Computed values

1. Ca3RhC4 in C2/m: r2SCAN meta-GGA colour parameter L* 60, CIELAB a* -3, CIE b* -2, metric chroma C*_ab 3
2. BaNi3Si2 in No. 12: r2SCAN meta-GGA colour parameter L* 77, CIELAB a* 2, CIE b* 9, metric chroma C*_ab 9
3. PrRe2 in P63/mmc: r2SCAN meta-GGA colour parameter L* 83, CIELAB a* -1, CIE b* 3, metric chroma C*_ab 4
4. Y4GaGeTe2 in No. 10: r²SCAN+rVV10 colour parameter L* 63, CIELAB a* 1, CIE b* -2, metric chroma C*_ab 2
5. Ti8C4O3N in No. 166: r2SCAN meta-GGA colour parameter L* 70, CIELAB a* 11, CIE b* 17, metric chroma C*_ab 20
6. Zr2B in No. 63: r2SCAN meta-GGA colour parameter L* 76, CIELAB a* 2, CIE b* 6, metric chroma C*_ab 7
7. BaAg2 in No. 141: r2SCAN meta-GGA colour parameter L* 85, CIELAB a* -4, CIE b* 14, metric chroma C*_ab 15
8. MnCoZn in No. 107: r2SCAN meta-GGA colour parameter L* 75, CIELAB a* 1, CIE b* 0.00, metric chroma C*_ab 1